Computed values

Nb2TiN3 [P-6m2], lattice parameters set to TiW2N3 values
functional: PBE
electronic density of states near the Fermi level (within about 0.2 eV): 0.394 states/eV per atom

Sn2CuAg [P-3m1]
functional: WC
electronic density of states near the Fermi level (within about 0.2 eV): 0.339 states/eV per atom
⟨v_F⟩: 10.72 10⁵ m/s

NaCl-type SnAs, under an applied pressure of 4.5 GPa
functional: PBEsol
electronic density of states near the Fermi level (within about 0.2 eV): 0.303 states/eV per atom
⟨v_F⟩: 15.33 10⁵ m/s
intraband plasma frequency ω_p (isotropic average): 9.232 eV
orientation-averaged ρλ product: 8.924 10⁻¹⁶ Ω m²

NaCl-type YSe, +1% equibiaxial strain in (001)
functional: PBE
electronic density of states near the Fermi level (within about 0.2 eV): 0.525 states/eV per atom
⟨v_F⟩: 7.955 10⁵ m/s
E_strained − E_unstrained: 2.938 meV per atom
average in-plane normal stress (+ tensile, − compressive): 1.977 GPa

PdHf2 [I4/mmm]
functional: PBEsol
electronic density of states near the Fermi level (within about 0.2 eV): 0.594 states/eV per atom
⟨v_F⟩: 4.838 10⁵ m/s
intraband plasma frequency ω_p (isotropic average): 4.729 eV
intraband plasma frequency ω_p (E ∥ ab): 4.785 eV
c-axis Drude plasma frequency: 4.614 eV
orientation-averaged ρλ product: 12.17 10⁻¹⁶ Ω m²

TiMoGeSi3 [C2], (100) surface, 6.2 Å film
functional: PBEsol
electronic density of states near the Fermi level (within about 0.2 eV): 0.685 states/eV per atom

WZrSi [P3m1]
functional: r2SCAN
electronic density of states near the Fermi level (within about 0.2 eV): 0.503 states/eV per atom
⟨v_F⟩: 4.053 10⁵ m/s
intraband plasma frequency ω_p (isotropic average): 3.788 eV
intraband plasma frequency ω_p (E ∥ ab): 4.169 eV
c-axis Drude plasma frequency: 2.876 eV
orientation-averaged ρλ product: 16.43 10⁻¹⁶ Ω m²

alpha-Ta2C, -1.2% equibiaxial strain in (0001)
functional: WC
electronic density of states near the Fermi level (within about 0.2 eV): 0.230 states/eV per atom

MgRh [Pm-3m], lattice parameters set to RhAl values
functional: PBEsol
remark: doubtful
electronic density of states near the Fermi level (within about 0.2 eV): 0.528 states/eV per atom
⟨v_F⟩: 6.754 10⁵ m/s

ordered MoAs0.5Sb0.5 [P-6m2]
functional: PBEsol
electronic density of states near the Fermi level (within about 0.2 eV): 0.561 states/eV per atom
⟨v_F⟩: 4.723 10⁵ m/s
Hill shear modulus: 95.67 GPa
Hill Young's modulus E_H: 243.4 GPa
c11: 244.7 GPa
c12: 103.2 GPa

hcp Sn
functional: PBEsol
electronic density of states near the Fermi level (within about 0.2 eV): 0.512 states/eV per atom

fcc Ir [Fm-3m], +2.4% uniaxial strain along [001]
functional: PBEsol+SOC
electronic density of states near the Fermi level (within about 0.2 eV): 0.938 states/eV per atom
⟨v_F⟩: 7.216 10⁵ m/s
E_strained − E_unstrained: 11.70 meV per atom
uniaxial tensile stress (negative in compression): 11.18 GPa